With r2SCAN with HSE06 band edges, we obtain for P vacancy in Ag2Cd3P10 [R3m] (site 9b at 0.18 0.82 0.24) a no-phonon line energy for hole trapping by the defect in charge state 0 of 0.89 eV, a relaxation energy for hole capture in charge state 0 of 0.30 eV, an average phonon energy for hole capture in charge state 0 of 19 meV, a lower limit of the Huang-Rhys parameter for hole capture at q = 0 of 15.8, a classical barrier for nonradiative hole capture in charge state 0 of 0.29 eV and a vertical emission energy for radiative hole capture by the 0 state of 0.59 eV.
With r2SCAN+rVV10, we obtain for the sodium silver yttrium bromide NaAg$_{2}$YBr$_{6}$ [R3] an ab-plane effective electron mass of 0.36 m0 and an effective electron mass in the c direction of 0.40 m0.
Calculations on Rb$_{2}$PbSe$_{2}$O$_{8}$ [R$\bar{3}$m] with DFT (LDA) yield a frequency of the lowest Γ-point optical mode (negative values denote imaginary frequencies) of -29.66 cm-1.
With rVV10, we obtain for a sheet of Pt2S3Se [Cm] (2 layers) a computed direct gap E$_{g}$,dir of 1.058 eV.
Calculations on intermetallic Sc$_{5}$CoGa$_{2}$ [Pbam] with DFT-r2SCAN yield a 44 component of the elastic stiffness tensor in Voigt notation of 56.2 GPa, a 55 component of the elastic stiffness tensor in Voigt notation of 62.3 GPa and a 66 component of the elastic stiffness tensor in Voigt notation of 34.5 GPa.
With DFT-r2SCAN, we obtain for Cu2CdO4 [I41/a] a volumetric mass density of 6.75 g/cc, an E$_{compound}$ − E$_{competing}$ phases of -65 meV atom⁻¹ and a cohesive energy of 3.76 eV atom⁻¹.
With r2SCAN+rVV10, we obtain for Ba$_{6}$Te$_{3}$Se$_{2}$S [C2/m] a mass-specific isochoric heat capacity at 298 K of 0.210 J/(g K).
With DFT-HSE06, we obtain for BaMn3(BO3)4 [R32] a computed band gap of 0.0 eV.
Calculations on the (100) surface of TiIr2Ga [I4/mmm] (6.1 Å film) with WC yield a DOS near E$_{F}$ (about ±0.2 eV) of 0.902 states/eV per atom.
With r2SCAN+rVV10 with HSE06 band edges, we obtain for a tetragonal ZrH$_{2}$ (112) contact to monoclinic InTaO$_{4}$ (010) (remark: this method failed a lab check: a barrier's change between two metals on one substrate) a Schottky barrier to the conduction band of 1.53 eV and a Schottky barrier to the valence band of 3.83 eV.
Calculations on La3AsS6 [Cmc21] with r2SCAN+rVV10 and r2SCAN yield a largest squared electromechanical coupling factor for thickness-shear vibration of 2.7 %, a largest effective e$_{31}$ of a substrate-clamped film of 0.29 C/m² and a largest piezoelectric energy harvesting (PEH) figure of merit of 0.68 GPa.
Calculations on a (7 1 1)-oriented intermetallic ZrPt$_{5}$Al surface [C2/m] with DFT-PBEsol yield an E$_{surf}$ of 2.0 J/m2.
Calculations on La4SnSeS2 [P2/m] with r2SCAN+rVV10 yield a shear modulus of elasticity of 39.1 GPa, a Young's modulus E of 99.0 GPa, a Poisson coefficient of 0.27, a volumetric mass density of 5.95 g/cc, a hydrostatic bulk modulus of 70.6 GPa and an elastic anisotropy index Aᵁ of 1.7.
Calculations on the copper iron indium oxide CuFeIn$_{2}$O$_{5}$ [P$\bar{6}$m2] with r2SCAN+U yield an enthalpy of formation of -1.6 eV atom⁻¹.
Calculations on Al substituting for Ge in Pd$_{6}$Ge$_{2}$As [P31m] (1 of 12 replaced) with r2SCAN+rVV10 (remark: doubtful: it includes the strain energy of another functional's geometry) yield a substitution energy E$_{sub}$ of -1.1 eV.
With r2SCAN+rVV10 and r2SCAN, we obtain for PbF4 [I4/mmm] an electron Fröhlich parameter α$_{e}$ of 4.09, a binding energy of the electron polaron of 153 meV, an e⁻ polaron eff. mass of 1.7 m0, a Fröhlich electron-phonon coupling parameter for holes of 11.1 and an effective longitudinal optical phonon frequency of 35 meV.